ZrV$_{2}$SeS$_{5}$ (space group Cm)
functional: HSE12
remark: another spin order may be lower
net moment per formula unit: 2.00 μB

RbRhTe$_{2}$ (space group P-3m1)
functional: r2SCAN+rVV10
net moment per formula unit: 0.00 μB

DyZrPb (space group P4/nmm)
functional: r2SCAN
remark: 4f moments left out; the magnetic order is undecided
net moment per formula unit: 0.10 μB

Zr$_{5}$Te$_{3}$ (space group P6$_{3}$/mcm)
functional: r2SCAN
net moment per formula unit: 0.00 μB

MgV4Ru (space group I4/mcm)
functional: PBE
net moment per formula unit: 0.00 μB

CdCl2-type CoCl2 (space group R-3m)
functional: LDA
remark: other calculations of this phase find no net moment
net moment per formula unit: 3.0 μB

Ni$_{2}$Zr(CN$_{2}$)N$_{2}$ (space group R-3m)
functional: r2SCAN+rVV10
net moment per formula unit: 0.00 μB

MgS2O7 (space group P-1)
functional: r2SCAN+rVV10
net moment per formula unit: 0.00 μB

Pu-Ce-Co compound Pu₄CeCo₃ (space group I4/mcm)
functional: AM05
remark: doubtful; another spin order may be lower
net moment per formula unit: 19.72 μB

Ba3SrCrO6 (space group C2/c)
functional: PBE+U
remark: another spin order may be lower
net moment per formula unit: 2.00 μB

cubic RbClO4 (space group F-43m)
functional: r2SCAN
net moment per formula unit: 0.00 μB

BaTiP$_{2}$ (space group C2/m)
functional: r2SCAN
net moment per formula unit: 0.00 μB